DFT results

compound	space group	method	remark	net spin moment [Bohr magnetons per atom]
Tm₄GeSe₃	I4/mmm, tetragonal	r2SCAN+rVV10	4f moments left out	0.00
Fe₅As₄	I4/m, tetragonal	r2SCAN	-	1.26
Co₄Pt	I4/m, tetragonal	r2SCAN	-	1.61
Sc₆Fe₂Zn	Immm, orthorhombic	r2SCAN	-	0.21
YLuCo₂C₂	Fmmm, orthorhombic	rev-vdW-DF2	-	0.12
TiNb₅C₄	C2/m, monoclinic	r2SCAN	-	0.00
Sc₄C₅	Pbam, orthorhombic	r2SCAN+rVV10	-	0.00
Cs₂Gd₄Cu₄S₉	C2/m, monoclinic	r2SCAN	-	0.00
K₂V₄O₁₀(SeO₃)	P1, triclinic	r2SCAN	-	0.00
AgMnAuAsTe₄	I4̄, tetragonal	r2SCAN	-	0.50
RbNaTaBr6	P-31c	r2SCAN+rVV10	-	0.11
K2PdF5	P4/mmm	r2SCAN+rVV10	-	0.00
Ag2InAlO4	P2/m	r2SCAN	-	0.00
Sc6Co5Ir	Cmmm	r2SCAN	-	0.00
Ba₃SrCu₂Si₄O₁₄	Cm, monoclinic	AM05+U	-	0.08
copper hydrogen phosphate	R3̄, rhombohedral	r2SCAN+U	-	0.05